Simulation summary

With HSE, we obtain for Zr₄In₂AlGa (space group #65) a unit cell volume of 653.6 Å³ and a number of atoms in the cell of 32. With GGA-PBEsol, we obtain for V₂Pt₃Zn (space group #123) a unit cell volume of 83.14 Å³ and a number of formula units Z of 1. Calculations on Cu₃AsS₃ (space group #161) with r2SCAN+rVV10 yield a cell volume (hexagonal axes, Z = 6) of 738.4 Å³. Calculations on La₂Pd₂Ga₃ (space group #12) with r²SCAN yield a cell volume V (Z = 2) of 291.2 Å³. Calculations on 1T-Li₂MnO₂ with GGA-PBEsol yield a unit cell volume of 45.52 Å³ and a number of formula units Z of 1. Calculations on InAl2BAs4 (space group R3m) with r²SCAN yield a volume of the unit cell (hexagonal axes) of 528.1 Å³ and a number of atoms in the cell of 24. Calculations on BaPtZn₂ (space group #166) with GGA-PBEsol yield a cell volume (hexagonal axes, Z = 3) of 276.8 Å³. Calculations on Y₉In₃N₂ (space group #164) with r²SCAN yield a volume of the unit cell (Z = 1) of 340.8 Å³. Calculations on Ta₆Mo (space group #148) with GGA-PBEsol yield a cell volume V (hexagonal axes, Z = 3) of 363.0 Å³. With PET-MAD-S 1.6 (machine-learned potential), we obtain for Ta₃W₁₃ (space group #38) a cell volume (Z = 2) of 520.9 Å³. With r2SCAN+D3(BJ)+SOC, we obtain for Zr₆RhSn (space group #200) a volume of the conventional unit cell (Z = 1) of 165.5 Å³ and a volume per atom of 20.69 Å³. With GGA-PBEsol, we obtain for Cd2InGa3S8 (space group C2) a unit cell volume (28 atoms) of 650.5 Å³.